Calculated properties

crystal & space group & functional & mean nearest-neighbour (NN) distance of tantalum for a coordination number of 12 [angstrom] \\
\hline
TaNb2Au6Ga3 & Cmmm & r2SCAN meta-GGA & 2.909 \\